compound  symmetry  functional  result
Ga2AlP2Sb  Imm2  CHGNet 0.3.0 (machine-learned potential)  unit cell volume (12 atoms) 278.8 Å³
AuCuSn2  P-3m1  MACE-MPA-0 (machine-learned potential)  unit cell volume 259.6 Å³; number of formula units Z 3
CB$_4$Cl$_6$O  R3m, no. 160  LDA  unit cell volume (hexagonal axes, 36 atoms) 693.1 Å³
α-quartz silicon dioxide  -  PBEsol+D3(BJ)  unit cell volume 111.1 Å³; number of atoms in the cell 9